Simulation summary

Calculations on Ti3ON3 in I-43m, cubic with PBEsol+DMFT at 600 K, paramagnetic yield a DFT+DMFT mass enhancement factor of 1.12, a DMFT Sommerfeld coefficient per mole of formula units of 4.4 mJ/(mol K²), a DMFT local moment μ_loc (instantaneous) of 1.32 Bohr magnetons, a long-lived local magnetic moment (DMFT) of 0.05 Bohr magnetons and a PM-state E_gap (DMFT) of 0.0 eV.